Computed values

Compound & Symmetry & System & Method & Result \\
\hline
ZrMoS2Te2 & P-6m2 & on the lattice of TiMoS2Te2 & HSE06 & density of states within about 0.2 eV of the Fermi energy 0.543 states/eV per atom \\
BePb$_3$S$_2$Se$_2$ & R3m, No. 160 & - & PBEsol & mean atomic volume 28.4 Å3/atom \\